First-principles data

Calculations on Cd1 Hg1 S2 (R3m) (T = 300 K) with r2SCAN+rVV10 yield a median mean free path (MFP) of heat-conducting phonons of 7.4 nm, a median vg (heat carriers) of 1.4 km s⁻¹ and a thermal-conductivity-weighted median phonon lifetime of 4.9 ps.
With r²SCAN, we obtain for β-manganous sulfide (F-43m) (T = 300 K) a median mean free path (MFP) of heat-conducting phonons of 240 nm, a median vg (heat carriers) of 2.6 km s⁻¹ and a thermal-conductivity-weighted median phonon lifetime of 82 ps.
With r²SCAN, we obtain for Al1 Ir1 O6 Y1 (P-31c) (T = 300 K) a median mean free path (MFP) of heat-conducting phonons of 39 nm, a median vg (heat carriers) of 3.1 km s⁻¹ and a thermal-conductivity-weighted median phonon lifetime of 12 ps.
With r²SCAN, we obtain for Hf2 Pt4 Sb4 Ti1 (I-42m) (T = 300 K) a median mean free path (MFP) of heat-conducting phonons of 110 nm, a median vg (heat carriers) of 2.1 km s⁻¹ and a thermal-conductivity-weighted median phonon lifetime of 45 ps.
With r²SCAN, we obtain for Ce1 Cr1 S3 (Pnma) (T = 600 K) a median mean free path (MFP) of heat-conducting phonons of 13 nm, a median vg (heat carriers) of 2.6 km s⁻¹ and a thermal-conductivity-weighted median phonon lifetime of 4.4 ps.
With r2SCAN+rVV10, we obtain for N1 Na1 Sn1 (P63mc) (T = 300 K) a median mean free path (MFP) of heat-conducting phonons of 44 nm, a median vg (heat carriers) of 2.7 km s⁻¹ and a thermal-conductivity-weighted median phonon lifetime of 14 ps.
With r2SCAN+rVV10, we obtain for O6 Sb2 U1 (C2/m) (T = 600 K) a median mean free path (MFP) of heat-conducting phonons of 8.8 nm, a median vg (heat carriers) of 2.2 km s⁻¹ and a thermal-conductivity-weighted median phonon lifetime of 3.8 ps.
With r2SCAN+rVV10, we obtain for Bi3 S6 Sc1 (R-3) (T = 300 K) a median mean free path (MFP) of heat-conducting phonons of 41 nm, a median vg (heat carriers) of 1.7 km s⁻¹ and a thermal-conductivity-weighted median phonon lifetime of 17 ps.